Calculations on calcite-type InBO3 in R-3c with AMSET without the carriers' screening of phonons (r²SCAN's bands fitted to HSE06's, with spin-orbit coupling) yield a polar optical phonon (POP) fraction of intrinsic electron scattering at 900 K of 97 %, an AMSET peak σS² along the most favourable axis divided by σS² along the least favourable axis at equal n-type doping and 900 K of 1.5, a (S²σ)_max along the best-performing axis (n-type, T = 900 K, AMSET) of 2.5 μW/(cm K²), an electrical conductivity at an electron concentration of 10¹⁹ cm⁻³ and 900 K (AMSET) of 10 S/cm and a μe (n = 10¹⁹ cm⁻³, 900 K, AMSET) of 6 cm²/Vs.
With AMSET without the carriers' screening of phonons (r²SCAN's bands fitted to HSE06's, with spin-orbit coupling), we obtain for CaO4Rh2 in Pnma, #62 a polar optical phonon (POP) fraction of intrinsic electron scattering at 900 K of 93 %, an AMSET peak σS² along the most favourable axis divided by σS² along the least favourable axis at equal n-type doping and 900 K of 1.7, a (S²σ)_max along the best-performing axis (n-type, T = 900 K, AMSET) of 6.3 μW/(cm K²), an electrical conductivity at an electron concentration of 10¹⁹ cm⁻³ and 900 K (AMSET) of 4 S/cm and a μe (n = 10¹⁹ cm⁻³, 900 K, AMSET) of 2 cm²/Vs.